Computed values

rhombohedral Rb₂K₂CdAs₂ (R3̄m) / r2SCAN+rVV10 / electron band mass 0.26 m0
CaLa2PbO6 (R-3) / HSE06 / cell volume per atom 15.5 Å^3/atom
tetragonal LaTi₂Ir₃ (P4/mmm) / PBEsol / cell volume per atom 16.7 Å^3/atom
monoclinic Na₃Ba₂PaS₆ (C2/m) / r2SCAN+rVV10 / E_hull 25 meV per atom / cohesive energy 4.68 eV per atom / theoretical density 4.00 g/cm3 / formation energy E_f calculated with spin–orbit coupling (SOC) -1.924 eV per atom
FeWO3F3 (R3) / r2SCAN / magnetic moment per atom 0.00 μ_B/atom
orthorhombic nickel germanide, -3% (001) biaxial strain / HSE12s / lowest optical-branch frequency at the BZ center (negative for an imaginary mode) 104.9 cm⁻¹
triclinic C₁₃H₉NO₆ (P1̄) / r2SCAN+rVV10 / energy separation ΔE to the next valence band 0.08 eV
Cu₂ZnGeS₄ (001) (I4̄2m)/ZnP₂ (001) (P4₃2₁2) stack / r2SCAN+rVV10 / work of separation 0.994 J/m2 / shortest nearest-neighbour distance across the interface 2.18 Å / interface dipole potential -0.00211 eV